Sr-Zr-Ir-Al compound SrZrIr₂Al (I-4m2) by r²SCAN -> wavelength (dip in reflectance) 520 nm, reflectance (dip in reflectance) 44 %
ordered Mg₀.₅Cd₀.₅Te (R3m) by r2SCAN+rVV10 and r2SCAN (remark: signs depend on the cell's orientation) -> piezoelectric stress coefficient (e15) 0.06 C/m², piezoelectric stress coefficient (e22) 0.10 C/m², piezoelectric stress coefficient (e31) 0.07 C/m², piezoelectric stress coefficient (e33) -0.16 C/m²
magnesium tantalum nickel antimonide Mg₂TaNi₃Sb₃ (Cc) by r2SCAN shifted to the HSE06 gap -> computed onset above band gap 0.53 eV, onset of direct absorption at 10 per μm 1.27 eV, direct absorption at 589 nm 39 per μm, efficiency of an ideal solar cell 0.5 μm thick by direct absorption 14.6 %
Ca₂(Se₂O₅)(SeO₃) (P-1), O vacancy (VO), 2i, frac. coords. 0.25 0.07 0.96, growth conditions minimizing the defect's E_form by r2SCAN with HSE06 band edges (remark: further charges may be stable) -> formation energy with Fermi level at valence band top (charge +2) -2.12 eV, formation energy with Fermi level at valence band top (charge +1) -0.80 eV, formation energy with Fermi level at valence band top (charge 0) 1.27 eV